Calculated properties

## V2O5 [Cc]
r²SCAN results
hole effective mass at 31 degrees from the crystallographic c direction: 1.9 m_e
b-axis hole mass mh,b: 2.8 m_e
mh* (31° from a*): 3.6 m_e

## Na2MnGe2Se6 [I4/mcm]
r²SCAN+rVV10 results
ab-plane hole mass: 1.3 m_e
m*h,∥c: 7.8 m_e

## orthorhombic ZnLiCl3 [Cmc2_1, no. 36]
r²SCAN+rVV10 results
b-axis hole mass mh,b: 0.97 m_e
m*h,∥c: 3.9 m_e
hole mass along the a-axis: 3.9 m_e

## AlSeCl [C2/m]
r²SCAN+rVV10 results
hole mass mh at 25 degrees from [101]: 0.55 m_e
b-axis hole mass mh,b: 2.0 m_e
hole mass mh at 18 degrees from [10−1]: 5.0 m_e

## monoclinic Ag3SbI2F6 [C2/m, no. 12]
r²SCAN results
valence-band hole effective mass at an angle of 2° to the reciprocal axis c*: 0.78 m_e
b-axis hole mass mh,b: 1.0 m_e
valence-band hole effective mass at an angle of 2° to a: 2.7 m_e

## rhombohedral BiFrTe2 [R-3m, no. 166]
r²SCAN+rVV10 results
ab-plane hole mass: 0.72 m_e
m*h,∥c: 2.4 m_e

## LaCe2CuN4 [Cmcm]
r²SCAN results
m*h,∥c: 1.6 m_e
hole mass along the a-axis: 2.1 m_e
b-axis hole mass mh,b: 8.8 m_e

## Cu6Hg3As4S12 [R3]
r²SCAN results
ab-plane hole mass: 0.65 m_e
m*h,∥c: 1.3 m_e

## monoclinic CrSbSe4O12 [P2_1/c, no. 14]
r²SCAN+U results
m*h,∥c: 49 m_e

## La(CO3)(OH) [P212121]
r²SCAN results
hole mass along the a-axis: 2.6 m_e
b-axis hole mass mh,b: 5.0 m_e
m*h,∥c: 25 m_e

## C8H14 [P21/c]
r²SCAN+rVV10 results
hole mass along the a-axis: 1.8 m_e
b-axis hole mass mh,b: 2.8 m_e

## monoclinic ScMnN2 [C2/m, no. 12]
r²SCAN results
valence-band hole effective mass at an angle of 3° to a: 2.0 m_e
b-axis hole mass mh,b: 2.5 m_e
valence-band hole effective mass at an angle of 3° to the reciprocal axis c*: 28 m_e